crystal & symmetry & theory & DOS near E_F (about ±0.2 eV) [states/eV per atom] & average Fermi velocity [10⁵ m/s] & Hill-averaged shear modulus G_H [GPa] & isotropic Young's modulus in the Voigt–Reuss–Hill (VRH) scheme [GPa] & Poisson's ratio (Hill) & longitudinal sound velocity v_l (polycrystalline) [km s⁻¹] \\
\hline
orthorhombic CoPtRuV & Pmmm, orthorhombic & DFT-PBEsol & 0.668 & 3.897 & 180.3 & 449.0 & 0.245 & 6.333 \\